TaGe2 (space group I4/mmm) was studied in optB88-vdW, where its unit cell volume (6 atoms) equals 102.0 Å³ and its volume per atom equals 17.00 Å³.
Within SevenNet-0+D3(BJ) (machine-learned potential), Al2As2ORb2 (space group P-1) is found to have a unit cell volume of 169.1 Å³ and a number of atoms in the cell of 7.
Within PET-OMAD-S (machine-learned potential), PbPd6Sb (space group P4/mmm) is found to have a unit cell volume of 129.2 Å³, a number of formula units Z of 1 and a volume per atom of 16.16 Å³.
Within PBEsol, C2RhY (space group Amm2) is found to have a unit cell volume (Z = 2) of 103.8 Å³ and a volume per atom of 12.97 Å³.
AlBi2Ga3P2 (space group Amm2) was studied in revPBE, where its unit cell volume (16 atoms) equals 435.6 Å³ and its volume per atom equals 27.23 Å³.
Ca2Mg5Ag3 (space group Cmc21) was studied in r²SCAN, where its unit cell volume equals 937.2 Å³ and its number of formula units Z equals 4.
Within MACE-MPA-0 (machine-learned potential), GeHfZr (space group P-62m) is found to have a unit cell volume of 176.4 Å³ and a number of atoms in the cell of 9.
Within PBEsol, Al3TaTi2 (space group Cmmm) is found to have a unit cell volume (12 atoms) of 190.5 Å³ and a volume per atom of 15.88 Å³.
Bi2Mg4O9 (space group P3c1) was studied in HSE06, where its unit cell volume (Z = 2) equals 343.5 Å³ and its volume per atom equals 11.45 Å³.
B4ScW2 (space group Immm) was studied in HSE06, where its unit cell volume (Z = 2) equals 138.7 Å³.
NiB (space group Cmcm) was studied in r²SCAN, where its unit cell volume (8 atoms) equals 63.18 Å³.
Ge2IrPtSi2 (space group R-3m) was studied in MACE-MPA-0 (machine-learned potential), where its unit cell volume (hexagonal axes) equals 305.6 Å³ and its number of formula units Z equals 3.
Within PBEsol, Li2O2Pd (space group Immm) is found to have a unit cell volume of 102.3 Å³, a number of atoms in the cell of 10 and a volume per atom of 10.23 Å³.
Within r²SCAN, LiPt (space group Pm-3m) is found to have a unit cell volume (2 atoms) of 24.98 Å³.
Cs2HgSe (space group Fm-3m) was studied in PET-MAD-S 1.6 (machine-learned potential), where its unit cell volume (16 atoms) equals 646.3 Å³.
MgBeSe2 (space group Pna21) was studied in r2SCAN+rVV10, where its unit cell volume equals 339.2 Å³ and its number of formula units Z equals 4.
AlGa4Sb5 (space group I-4) was studied in PET-OMat-S (machine-learned potential), where its unit cell volume equals 601.3 Å³, its number of formula units Z equals 2 and its volume per atom equals 30.07 Å³.
CoNi6Pd (space group P4/mmm) was studied in PET-OMat-S (machine-learned potential), where its unit cell volume equals 91.18 Å³ and its number of atoms in the cell equals 8.
AgCuAl2 (space group Pmm2) was studied in EAM (force field) (remark: doubtful: it relaxed to a cell whose proportions differ from the given one's by over 8%), where its unit cell volume (4 atoms) equals 63.01 Å³.
Within r²SCAN, ZrIrSi (space group P21/m) is found to have a unit cell volume of 289.0 Å³ and a number of formula units Z of 6.
CrFeO3 (space group R3c) was studied in PBE, where its unit cell volume (hexagonal axes) equals 296.9 Å³, its number of atoms in the cell equals 30 and its volume per atom equals 9.895 Å³.
Cl3CoIMg (space group P1) was studied in PET-OMat-S (machine-learned potential), where its unit cell volume (Z = 1) equals 205.5 Å³ and its volume per atom equals 34.25 Å³.
Within PBEsol, NiTi (space group I4/mmm) is found to have a unit cell volume of 417.1 Å³ and a number of atoms in the cell of 32.
AsCa3Sb (space group Pm-3m) was studied in PET-OMat-S (machine-learned potential), where its unit cell volume (5 atoms) equals 166.0 Å³ and its volume per atom equals 33.19 Å³.